- Mo<sub>4</sub>S<sub>2</sub>SeTe<sub>5</sub> (P3m1, trigonal): DFT (LDA) unit cell volume 261.9 Å³, number of atoms in the cell 12, volume per atom 21.82 Å³
- C4H20Al4Cl2P2O6 (P-1): SevenNet-l3i5+D3(BJ) (machine-learned potential) unit cell volume 405.5 Å³, number of formula units Z 1, volume per atom 10.67 Å³